First-principles data

tetragonal H5 Na2 Ni1 (P4/mmm) by DFT-r2SCAN => plasma frequency 3.74 eV, rms Fermi velocity 8.50 ×10⁵ m/s, resistivity times mean free path 32.6 ×10⁻¹⁶ Ω m², lowest plasma frequency 1.94 eV, highest plasma frequency 5.86 eV, resistivity times mean free path along best axis 15.6 ×10⁻¹⁶ Ω m²
Pd2Zn6Al (C2/m) by DFT-r2SCAN => resistivity times mean free path along worst axis 12.1 ×10⁻¹⁶ Ω m²
MoSb2Se (P21/c) by DFT-r2SCAN => states at Fermi level with spin-orbit coupling 0.23 per eV per atom
orthorhombic K4 O9 Si3 Sr1 (Ama2) by DFT-r2SCAN => energy above hull 0.0 meV/atom, cohesive energy 5.40 eV/atom, density 3.01 g/cm³
In2BiSbO8 (Immm) by DFT-r2SCAN => formation energy -1.54 eV/atom
LiY2MgZrN4 (R3m) by DFT-r2SCAN => net magnetic moment 0.00 μB/atom
tetragonal Al5 Rh1 Y1 (P4/mmm) by DFT-r2SCAN => shear modulus 72.8 GPa, Young's modulus 176 GPa, Poisson ratio 0.21, density 4.31 g/cm³, hydrostatic bulk modulus 102 GPa, universal anisotropy index 0.09
rhombohedral Ag1 I6 Na2 Y1 (R3), neutral Na self-interstitial (Naᵢ), 30-atom supercell by DFT-PBEsol (remark: doubtful: the moment doesn't fit the electron count, so bands are partly filled on this k-mesh) => net spin moment of the cell 0.553 μB, largest spin moment on one atom 0.110 μB